MnTh4O4Se5 in C2/m by DFT (r2SCAN) → magnetic moment 0.00 μB per formula unit
PbBiVO5 in C2/m by DFT (r2SCAN) → magnetic moment 0.00 μB per formula unit
CuW2O6 in R32 by DFT (r2SCAN) → magnetic moment 0.00 μB per formula unit
PdTeBr2 in P-1 by r2SCAN+rVV10 → magnetic moment 0.00 μB per formula unit
CuIn in P63/mmc by DFT (r2SCAN) → magnetic moment 0.00 μB per formula unit
UScTc2 in P4/mmm by DFT (r2SCAN) → magnetic moment 0.23 μB per formula unit
Ir2SnSb in P-6m2 by DFT (r2SCAN) → magnetic moment 0.00 μB per formula unit
CoCr2O5 in C2/c by DFT (PBE) → magnetic moment 5.00 μB per formula unit